{"formula": "CrB", "sg": "Cmcm", "xc": "PBEsol+DMFT", "Sommerfeld coefficient γ [mJ/(mol K²)]": 4.096}
{"formula": "PdNi3La2Si4", "sg": "P-4m2", "xc": "r2SCAN meta-GGA", "hull distance [meV/atom]": 12, "cohesive energy (E_coh) [eV per atom]": 5.27, "electronic density of states at the Fermi level N(E_F) [per eV per atom]": 0.59, "bare linear specific-heat coefficient γ_b [mJ/(mol K²)]": 13.9, "density [g/cm3]": 6.73}
{"formula": "Sn3InBa", "sg": "Cmcm", "xc": "r2SCAN meta-GGA", "hull distance [meV/atom]": 41, "cohesive energy (E_coh) [eV per atom]": 3.24, "electronic density of states at the Fermi level N(E_F) [per eV per atom]": 0.38, "bare linear specific-heat coefficient γ_b [mJ/(mol K²)]": 4.45, "density [g/cm3]": 6.31, "formation enthalpy with spin-orbit coupling [eV per atom]": -0.402}
{"formula": "Ba2Mg5Ag5", "sg": "Pmmm", "xc": "r2SCAN meta-GGA", "hull distance [meV/atom]": 32, "cohesive energy (E_coh) [eV per atom]": 2.44, "electronic density of states at the Fermi level N(E_F) [per eV per atom]": 0.46, "bare linear specific-heat coefficient γ_b [mJ/(mol K²)]": 13.1, "density [g/cm3]": 5.20}